{"compound": "Ba₄SiI₃", "space_group": "P2/c, no. 13", "method": "r2SCAN+rVV10", "resistivity × MFP, worst axis [×10⁻¹⁶ Ω m²]": 49.3}
{"compound": "Ag₉Hf", "space_group": "C2/m, no. 12", "method": "r2SCAN", "resistivity × MFP, worst axis [×10⁻¹⁶ Ω m²]": 19.5}
{"compound": "TaSc₄N₅", "space_group": "Immm, no. 71", "method": "r2SCAN", "resistivity × MFP, worst axis [×10⁻¹⁶ Ω m²]": 56.9}
{"compound": "Zn₄CuBa", "space_group": "C2/m, no. 12", "method": "r2SCAN", "resistivity × MFP, worst axis [×10⁻¹⁶ Ω m²]": 22.9}
{"compound": "Sn₅Ga", "space_group": "Cmmm, no. 65", "method": "r2SCAN", "resistivity × MFP, worst axis [×10⁻¹⁶ Ω m²]": 7.80}
{"compound": "Zn₃Ni₂Zr₃", "space_group": "P6̄2m, no. 189", "method": "r2SCAN", "resistivity × MFP, worst axis [×10⁻¹⁶ Ω m²]": 18.2}
{"compound": "NiRu4Ir", "space_group": "Amm2", "method": "r2SCAN", "resistivity × MFP, worst axis [×10⁻¹⁶ Ω m²]": 16.4}
{"compound": "Ga₂In₇", "space_group": "P3̄1m, no. 162", "method": "r2SCAN", "resistivity × MFP, worst axis [×10⁻¹⁶ Ω m²]": 9.62}
{"compound": "InY₂La₂", "space_group": "R3̄m, no. 166", "method": "r2SCAN", "resistivity × MFP, worst axis [×10⁻¹⁶ Ω m²]": 36.2}
{"compound": "Sn₂PdRh₃", "space_group": "Pmc2₁, no. 26", "method": "r2SCAN", "resistivity × MFP, worst axis [×10⁻¹⁶ Ω m²]": 30.9}
{"compound": "Hf₂NpCa₃N₆", "space_group": "C2/m, no. 12", "method": "r2SCAN", "resistivity × MFP, worst axis [×10⁻¹⁶ Ω m²]": 194}
{"compound": "Ni₂PrB₂C", "space_group": "I4/mmm, no. 139", "method": "r2SCAN", "resistivity × MFP, worst axis [×10⁻¹⁶ Ω m²]": 19.2}
{"compound": "AlLa₂Si₂", "space_group": "P4/mbm, no. 127", "method": "r2SCAN", "resistivity × MFP, worst axis [×10⁻¹⁶ Ω m²]": 26.3}
{"compound": "LiBi", "space_group": "P4/mmm", "method": "r2SCAN", "resistivity × MFP, worst axis [×10⁻¹⁶ Ω m²]": 17.0}
{"compound": "AuRh₂V₂", "space_group": "P4/mbm, no. 127", "method": "r2SCAN", "resistivity × MFP, worst axis [×10⁻¹⁶ Ω m²]": 28.1}
{"compound": "GaPd₂Tb", "space_group": "Pnma, no. 62", "method": "r2SCAN", "resistivity × MFP, worst axis [×10⁻¹⁶ Ω m²]": 23.2}
{"compound": "FeMnZr₂", "space_group": "P4/mmm, no. 123", "method": "r2SCAN", "resistivity × MFP, worst axis [×10⁻¹⁶ Ω m²]": 7.85, "degree of transport spin polarisation [%]": 19}
{"compound": "LaSr₂Si₄", "space_group": "Immm, no. 71", "method": "r2SCAN", "resistivity × MFP, worst axis [×10⁻¹⁶ Ω m²]": 41.4}
{"compound": "NiCo2Te4", "space_group": "C2/m", "method": "r2SCAN", "resistivity × MFP, worst axis [×10⁻¹⁶ Ω m²]": 44.7}
{"compound": "Cu₃MgCa₂", "space_group": "R3̄m, no. 166", "method": "r2SCAN", "resistivity × MFP, worst axis [×10⁻¹⁶ Ω m²]": 12.6}
{"compound": "BiAgSe₃", "space_group": "Cmcm, no. 63", "method": "r2SCAN+rVV10", "resistivity × MFP, worst axis [×10⁻¹⁶ Ω m²]": 397}
{"compound": "MnZr₃Hf₃Te₂", "space_group": "P6̄2m, no. 189", "method": "r2SCAN", "resistivity × MFP, worst axis [×10⁻¹⁶ Ω m²]": 68.4, "degree of transport spin polarisation [%]": 36}
{"compound": "In₈Ca₃", "space_group": "C2/m, no. 12", "method": "r2SCAN", "resistivity × MFP, worst axis [×10⁻¹⁶ Ω m²]": 25.7}
{"compound": "Pd₃Hf₂Mg", "space_group": "P3̄m1, no. 164", "method": "r2SCAN", "resistivity × MFP, worst axis [×10⁻¹⁶ Ω m²]": 14.1}
{"compound": "GaMgCa", "space_group": "P6̄2m, no. 189", "method": "r2SCAN", "resistivity × MFP, worst axis [×10⁻¹⁶ Ω m²]": 21.9}
{"compound": "AuScSi", "space_group": "P6̄2m, no. 189", "method": "r2SCAN", "resistivity × MFP, worst axis [×10⁻¹⁶ Ω m²]": 97.4}
{"compound": "Ru₂Ba₂Si₂C", "space_group": "C2/m, no. 12", "method": "r2SCAN", "resistivity × MFP, worst axis [×10⁻¹⁶ Ω m²]": 53.0}
{"compound": "Au₃Mn₂", "space_group": "C2/m, no. 12", "method": "r2SCAN", "resistivity × MFP, worst axis [×10⁻¹⁶ Ω m²]": 17.3}
{"compound": "Ga₈Mg", "space_group": "I4/mmm, no. 139", "method": "r2SCAN", "resistivity × MFP, worst axis [×10⁻¹⁶ Ω m²]": 8.07}
{"compound": "AgRh2F11", "space_group": "I4/mcm", "method": "r2SCAN", "resistivity × MFP, worst axis [×10⁻¹⁶ Ω m²]": 130, "degree of transport spin polarisation [%]": -100}
{"compound": "Ba2Ag4Sb3As", "space_group": "P-4m2", "method": "r2SCAN+rVV10", "resistivity × MFP, worst axis [×10⁻¹⁶ Ω m²]": 78.2}
{"compound": "RuTiP", "space_group": "P6̄2m, no. 189", "method": "r2SCAN", "resistivity × MFP, worst axis [×10⁻¹⁶ Ω m²]": 29.3}